- Sn4HgSeTe4 (space group R3m, No. 160): PBEsol energy of formation -0.3 eV per atom
- Ba2YScO5 (space group Cmc21): r²SCAN energy above hull 56 meV/atom, cohesive energy 6.31 eV/atom, density 5.45 g/cm³
- LaAmCl4 (space group C2/c, No. 15): r2SCAN+rVV10 largest spin moment within a sphere 6.59 μB
- BeGaAlTe4 (space group I-4, No. 82): PBEsol+D3(BJ) calculated widest gap near the Fermi level 1.135 eV, calculated gap between filled and empty levels 1.135 eV
- KSmS2 (space group R-3m, No. 166): r2SCAN+rVV10 rms displacement at 298 K (K, c) 0.109 Å, rms displacement at 298 K (K, perpendicular to c) 0.125 Å, rms displacement at 298 K (Sm, c) 0.097 Å, rms displacement at 298 K (Sm, perpendicular to c) 0.081 Å, rms displacement at 298 K (S, c) 0.095 Å, rms displacement at 298 K (S, perpendicular to c) 0.091 Å
- SrAlNbO5 (space group C2/c, No. 15): r²SCAN bulk modulus 125 GPa
- a-Al16.2Si13Mg10.3O60.6: HSE06 (remark: a learned potential made the glass) calculated gap with tail states 5.184 eV
- Tm2O2S (thulium oxysulfide) (space group P-3m1, No. 164): HSE06 electronic permittivity 4.55, refractive index 2.13, birefringence 0.014, reflectance below the gap 0.131, electronic polarisability 10.0 Å³ per formula unit
- ScZr2Au (space group P4mm): r²SCAN unscreened plasma energy of free electrons 3.11 eV, least unscreened plasma energy over polarisations 2.84 eV, lowest plasmon 13.67 eV, plasmonic quality −ε1/ε2 at 633 nm 0.47, sunlight absorbed by an opaque piece 38 %, daylight through a 10 nm film 26 %
- AgHg2GaS4 (space group I-42m, No. 121): r²SCAN (remark: signs depend on the cell's orientation) piezoelectric stress coefficient (e14) -0.73 C/m², piezoelectric stress coefficient (e36) -0.32 C/m²
- HfV2O6 (space group Pbcn), temperature: 300: Boltzmann equation in the hybrid HSE06 (remark: without scattering by spins) mean lattice thermal conductivity in HSE06 at 300 K 3.14 W/(m K), lattice thermal conductivity in its worst direction at 300 K by the Boltzmann equation in HSE06 2.84 W/(m K), ratio of the best direction's lattice thermal conductivity to the worst's at 300 K by the Boltzmann equation in HSE06 1.26
- AgZn2InS4 (space group I-42m): r²SCAN electrons per atom (filled shells, In 5p) 1.6, electrons per atom (filled shells, S 3p) 5.0, band centre from the valence band top (filled shells, S 3p) -2.85 eV
- K2Pb(SO4)2 (space group R-3m), V on Pb's site: HSE06 transition level above valence band (+2/+1) 0.69 eV, transition level below conduction band (+2/+1) 5.38 eV, transition level above valence band (+1/0) 2.56 eV, transition level below conduction band (+1/0) 3.51 eV, transition level above valence band (0/-1) 5.80 eV, transition level below conduction band (0/-1) 0.26 eV
- CaAgIn (space group Imm2, No. 44): r²SCAN states at the Fermi level 0.48 per eV per atom
- GdBiCu2O2Se2 (space group P4mm, No. 99): r²SCAN mean Bader charge (Gd) 2.06 e, mean Bader charge (Bi) 1.80 e, mean Bader charge (Cu) 0.36 e, mean Bader charge (O) -1.30 e, mean Bader charge (Se) -0.99 e
- K2UCl4F2 (space group P-1, No. 2): r2SCAN+U electrons per atom (filled shells, K 3p) 6.0, band centre from the valence band top (filled shells, K 3p) -12.93 eV, electrons per atom (filled shells, U 6d) 1.4, band centre from the valence band top (filled shells, U 6d) -4.08 eV, electrons per atom (filled shells, U 5f) 2.7, band centre from the valence band top (filled shells, U 5f) -1.00 eV
- La2Ag2O5 (space group C2/m, No. 12), under 2 GPa pressure: PBEsol lowest optical phonon at the zone centre (negative if imaginary) 68.43 cm⁻¹
- Sr4LaAg5 (space group P4/mmm, No. 123): r²SCAN mean Bader charge (Sr) 1.29 e, mean Bader charge (La) 1.33 e, mean Bader charge (Ag) -1.30 e
- Cr2N (space group Pbcn): r²SCAN quadrupole coupling size (N) 0.392 MHz, highest NQR line (N) 0.347 MHz
- LaScPt2Zn (space group I-4m2, No. 119): r²SCAN field gradient Vzz (La) 10.4 ×10²¹ V/m², field gradient's asymmetry (La) 0.00, quadrupole coupling size (La) 51.6 MHz, highest NQR line (La) 11.1 MHz, field gradient Vzz (Sc) 1.21 ×10²¹ V/m², field gradient's asymmetry (Sc) 0.00
- La2NiSb (space group Amm2, No. 38): r²SCAN energy of formation -0.8 eV per atom
- NaAlVO4 (space group I-4): MACE-MPA-0 (machine-learned potential) volume 15 Å³ per atom
- PHSF2 (space group P21/c, No. 14): r2SCAN+rVV10 electron density of states mass 1.5 m_e, effective density of conduction states at 300 K 4.6e+19 per cm³, distance to the next conduction band 0.08 eV, hole mass 8.5 m_e, hole density of states mass 15 m_e, effective density of valence states at 300 K 1.5e+21 per cm³
- SrPr2Se4 (space group I-42d, No. 122): HSE06 (remark: 4f levels left out) calculated band gap 2.5 eV
- CsCeMnSe3 (space group Cmcm): r2SCAN+rVV10 electron mass (along c) 2.8 m_e
- Ag3(CO3)2 (space group P-1, No. 2): r2SCAN+rVV10 mean phonon frequency (Ag) 110 cm-1, mean phonon frequency (C) 968 cm-1, mean phonon frequency (O) 491 cm-1
- BaLaFeRuO6 (space group I-4): MACE-MPA-0 (machine-learned potential) lowest optical phonon at the zone centre (negative if imaginary) -74.61 cm⁻¹
- SrCo2(AsO4)2 (space group P-1, No. 2): r2SCAN+U rms displacement at 298 K (As, a) 0.070 Å, rms displacement at 298 K (As, b) 0.084 Å, rms displacement at 298 K (As, c) 0.078 Å, rms displacement at 298 K (O, a) 0.101 Å, rms displacement at 298 K (O, b) 0.108 Å, rms displacement at 298 K (O, c) 0.099 Å
- NbN(100)/single-layer PbI2: r2SCAN+rVV10 with HSE06 band edges (remark: the sheet didn't stay whole; this method failed a lab check: a barrier's change between two contacts, against spectra) hole barrier 2.38 eV
- C2N3S3 (space group P21/c, No. 14): r2SCAN+rVV10 energy above hull 438 meV/atom, cohesive energy 4.46 eV/atom, density 2.24 g/cm³
- Sm3Tl5 (space group Cmcm): r²SCAN bulk modulus 60 GPa
- TaVSn2 (space group I4mm), at 1 GPa: PBEsol volume 20 Å³ per atom